Within r2SCAN meta-GGA, Au4Cu3Ni2 in C2/m is found to have an energy above the hull (EAH) of 75 meV per atom, a cohesive energy (E_coh) of 3.82 eV atom⁻¹, a D(E_F) of 0.43 per eV per atom, a Sommerfeld constant without mass enhancement of 9.18 mJ/(mol K²), a ρ of 14.49 g/cc and a formation enthalpy with spin-orbit coupling of 0.017 eV atom⁻¹.
AuPtRhSc in Pmmm was studied in PBEsol+DMFT, where its Sommerfeld coefficient γ equals 9.104 mJ/(mol K²).